DFT results

Q: What does PET-OMat-S (machine-learned potential) give for CaFe4Sb12 (calcium iron antimonide) in Im-3, #204?
A: The cell volume (34 atoms) is 775.7 Å³ and the volume per atom is 22.81 Å³.

Q: What does r2SCAN+rVV10 give for Ga2AlB2N5 in Imm2?
A: The cell volume (20 atoms) is 175.1 Å³ and the volume per atom is 8.756 Å³.

Task: estimate the r2SCAN+D3(BJ) result for thortveitite-type indium disilicate.
Answer: cell volume 261.8 Å³, number of atoms in the cell 22 and volume per atom 11.90 Å³

Q: What does PET-OMAD-S (machine-learned potential) give for IrRh4Cu2 in Imm2?
A: The cell volume (Z = 2) is 182.7 Å³.